| formula | symmetry | case | functional | remark | result | experiment |
|---|---|---|---|---|---|---|
| niobium gallium carbide MAX phase | P6_3/mmc, hexagonal | - | r²SCAN | - | volumetric mass density 7.69 g/cm3; E_compound − E_competing phases -16 meV per atom; energy of cohesion 6.43 eV atom⁻¹; density of states at the Fermi energy 0.43 per eV per atom | density 7.73 g/cm³ |
| CoMn2ReO6 | P1 | - | r²SCAN+U | - | atomic volume 11 Å³/atom | - |
| RhC4N3 | Fmmm | - | r²SCAN+rVV10 | - | volumetric mass density 2.88 g/cm3; E_compound − E_competing phases 596 meV per atom; energy of cohesion 5.80 eV atom⁻¹ | - |
| orthorhombic Cu1 Li3 O4 | Cmcm, orthorhombic | - | GGA-PBE | - | atomic volume 9 Å³/atom | - |
| cubic Ag1 Ni2 Si1 | Fm-3m, cubic | - | GGA-PBEsol | - | lowest zone-center optical phonon frequency (negative if imaginary) 175.2 cm^-1 | - |
| cubic CsAu (cesium auride) | Pm-3m, cubic | (110) in-plane biaxial strain of +2.4% | HSE06@PBE | - | theoretical Eg^dir 1.532 eV | - |
| tetragonal Ag1 Al4 | I4/mmm, tetragonal | constrained to the CuAl4 lattice | r²SCAN | doubtful | Drude ħω_p (c-axis component) 6.995 eV; product of resistivity and electron mean free path along the c direction 11.30 10⁻¹⁶ Ω m² | - |
| tetragonal Br5 Pd1 Rb2 | I4/mmm, tetragonal | - | HSEsol | - | theoretical E_gap 1.1 eV | - |
| tetragonal Bi5 Hg2 Li5 | P4mm, tetragonal | - | r²SCAN+rVV10 | - | atomic volume 23 Å³/atom | - |
| tetragonal Pb1 S2 Zn1 | P-4m2, tetragonal | - | RPBE | - | theoretical Eg^dir 1.675 eV | - |
| Cu(IO3)3 | P63 | - | r²SCAN+rVV10 | - | E_f -0.4 eV atom⁻¹ | - |
| cubic Ga1 Li1 Ni2 | Fm-3m, cubic | - | r²SCAN | - | modulus of rigidity (G) 57 GPa; modulus of elasticity 150 GPa | - |